DFT results

Compound  Space group  Functional  Result
Au3Ag2In  Pmmn  DFT-PBEsol  cell volume V 209.5 Å³; number of atoms in the cell 12
TiSTe  P3m1  PBE+rVV10L  conventional cell volume 69.55 Å³; number of formula units Z 1
GaVO4  Cmcm  PET-OMAD-S (machine-learned potential)  cell volume 276.0 Å³; number of atoms in the cell 24
tetragonal PtS  -  MACE-MPA-0 (machine-learned potential)  cell volume V 76.34 Å³; number of formula units Z 2
Li3ScNi2  P4/mmm  DFT-r2SCAN  volume of the conventional unit cell 92.28 Å³; number of formula units Z 1
Hf2Ti2O  P-3m1  MACE-MPA-0 (machine-learned potential)  unit cell volume 81.69 Å³; number of atoms in the cell 5
TaVMo2B4  Cm  DFT-r2SCAN  volume of the conventional unit cell (16 atoms) 163.8 Å³
NbPt  P4/mmm  r²SCAN+SOC  cell volume (2 atoms) 32.24 Å³
Pb2GaNbO6  P4/mmm  MACE-MPA-0 (machine-learned potential)  conventional cell volume 132.1 Å³; number of formula units Z 1
PdNi2ZnSb4  P2/m  MACE-MPA-0 (machine-learned potential)  cell volume (8 atoms) 157.9 Å³; volume per atom 19.73 Å³
AuAgSn4  P4/mmm  DFT-r2SCAN  unit cell volume 152.7 Å³; number of formula units Z 1; volume per atom 25.44 Å³
AlSnCu  Ima2  DFT-HSE06  volume of the conventional unit cell 211.6 Å³; number of formula units Z 4
AgCdVSO3  P1  r²SCANh  unit cell volume (7 atoms) 127.0 Å³
BaSr2S3  Immm  PET-OMat-S (machine-learned potential)  unit-cell volume (12 atoms) 358.0 Å³
Re2Sn3Te10  P-3m1  rev-vdW-DF2  unit cell volume 434.7 Å³; number of formula units Z 1
ScInSn2Cl8  P-1  r²SCAN+rVV10  unit cell volume (12 atoms) 323.2 Å³